Compound, Space group, Theory, Result
BiTaO4 (bismuth orthotantalate), P2/c, MACE-MPA-0 (machine-learned potential), unit cell volume 167.7 Å³; number of atoms in the cell 12
VAu3, Pm-3m, LDA, unit cell volume 65.43 Å³; number of atoms in the cell 4
AgNaZnSiTe4, I-4, HSE06, unit cell volume (16 atoms) 507.4 Å³
Y2Pd9Pt, P4/mmm, r2SCAN, unit cell volume 197.3 Å³; number of formula units Z 1